First-principles data

| Compound | Space group | Case | Functional | Volume [Å³/atom] |
|---|---|---|---|---|
| SrFeAlSe4 (strontium iron aluminum selenide) | #125 | at 2 GPa | WC | 24.2 |
| MnCoSi0.75Ge0.25 | #62 | chemically disordered alloy | DFT-r2SCAN | 12.2 |
| HPbSeCl | #12 | (001) biaxial strain, ε = +3% | DFT (LDA) | 23.1 |
| LaPtSn2Si | I4mm | - | MS1 | 22.6 |
| W4C3 (tungsten carbide) | #160 | - | DFT-r2SCAN | 11.2 |
| YScO2Te | #11 | - | DFT-r2SCAN | 18.7 |
| InGa2N2As | #44 | - | DFT-r2SCAN | 15.7 |
| ordered Ba0.125Sr0.875 | #187 | - | DFT-r2SCAN | 58.1 |